Task: estimate the PBEsol result for CrCoPt2 (space group No. 123) (remark: doubtful).
Answer: D(E) averaged from about 0.2 eV below to about 0.2 eV above EF 0.977 states/eV per atom, mean carrier speed at the Fermi energy 3.037 10⁵ m/s, spin polarization near the Fermi level 88.24 % and maximum site-projected spin moment 2.575 μB